First-principles data

With r2SCAN meta-GGA, we obtain for the (102) surface of Cu2ZnMnTe4 (space group I-42m) a specific surface energy of 0.33 J/m^2.
With revTPSS, we obtain for Cd1 K1 Sn1 Te4 Tl1 (space group I222, orthorhombic) an effective mass of electrons of 0.27 m_e.